First-principles data

At the r2SCAN level, tetragonal Ru1 W8 (I4/mmm) shows a cell volume (Z = 2) of 282.8 Å³ and a volume per atom of 15.71 Å³.
At the r²SCAN-L level, tetragonal C2 Ti1 Zr1 (P4/mmm) shows a cell volume of 46.92 Å³ and a number of formula units Z of 1.